Computed values

Calculations on AgGaGeO4 in R3c with r2SCAN yield a volume of the unit cell (hexagonal axes) of 2499 Å³, a number of formula units Z of 18 and a volume per atom of 19.83 Å³.
With PBEsol, we obtain for ordered Mg₀.₅Zn₀.₅Al in Cmcm a volume of the unit cell of 278.7 Å³ and a number of atoms in the cell of 16.
With PBE, we obtain for K₂TiAs₂ in Ibam a volume of the unit cell of 642.6 Å³, a number of atoms in the cell of 20 and a volume per atom of 32.13 Å³.
With r2SCAN, we obtain for Li₂TlGaS₄ in I-4 a volume of the unit cell (Z = 2) of 349.3 Å³ and a volume per atom of 21.83 Å³.
Calculations on HfNbO₄ in Pc with SevenNet-l3i5 (machine-learned potential) yield a volume of the unit cell of 138.9 Å³ and a number of atoms in the cell of 12.
Calculations on BaMgO2 in P3121 with SevenNet-0 (machine-learned potential) yield a volume of the unit cell (Z = 3) of 212.1 Å³.
With GFN1-xTB (tight binding), we obtain for InGa₃P₃As in Amm2 a volume of the unit cell of 374.0 Å³ and a number of atoms in the cell of 16.
With r2SCAN+rVV10, we obtain for Zr₃BeAlC₄ in R3m a volume of the unit cell (hexagonal axes) of 314.8 Å³, a number of formula units Z of 3 and a volume per atom of 11.66 Å³.